First-principles data

o-terbium manganite was studied in r2SCAN+U, where its E(lowest collinear) − E(spin spiral) equals 0.0 meV per magnetic atom, its fraction of the spin-twist energy cost canceled by competing exchange interactions equals 35 %, its deviation from collinearity of the nearest mutually rotated spins in the spin spiral equals 0.00 deg and its spin-spiral rotation angle per unit length equals 0 ° per nm.